First-principles data

Calculations on MgAgAuAl [F-43m] with r²SCAN yield a unit cell volume (16 atoms) of 266.4 Å³.

With GGA-PBE, we obtain for α-quartz BeF2 [P3121] a unit-cell volume (9 atoms) of 109.1 Å³.

With rev-vdW-DF2, we obtain for SbGe₂BiSe₅ [No. 156] a unit cell volume (9 atoms) of 233.4 Å³.

Calculations on MgScAlTe₄ [No. 82] with GGA-PBEsol yield a unit cell volume (Z = 2) of 464.6 Å³.

Calculations on Sc₃AgZn₈ [No. 156] with HSE03 yield a unit cell volume (Z = 1) of 200.7 Å³.

Calculations on AgTi₃S₆ [No. 148] with r²SCAN yield a cell volume V (hexagonal axes, 30 atoms) of 588.0 Å³.

With GGA-PBEsol, we obtain for AgNbO3 [Pbcm] a volume of the conventional unit cell of 480.0 Å³ and a number of atoms in the cell of 40.

Calculations on Na₃AlGa₂O₆ [No. 12] with r²SCAN yield a volume of the unit cell (Z = 2) of 238.5 Å³.